Simulation summary

crystalline IrW on an a-HfSiO₄ substrate, with 2 interfacial O atoms per nm²; r2SCAN meta-GGA (remark: a learned potential made the glass); work function of the parted electrode: 5.141 eV; unrelaxed work of separation: 1.492 J/m²
Pt3Nb on amorphous ZrO2; r2SCAN meta-GGA (remark: a learned potential made the glass); work function of the parted electrode: 4.677 eV; unrelaxed work of separation: 2.220 J/m²
crystalline Ni on an a-Al₂O₃ substrate, with 2 interfacial O atoms per nm²; r2SCAN meta-GGA (remark: a learned potential made the glass); work function of the parted electrode: 5.495 eV; unrelaxed work of separation: 1.974 J/m²
crystalline W₃ZrC₄ on an a-Al₂O₃ substrate, with 4.5 interfacial O atoms per nm²; r2SCAN meta-GGA (remark: a learned potential made the glass); work function of the parted electrode: 4.824 eV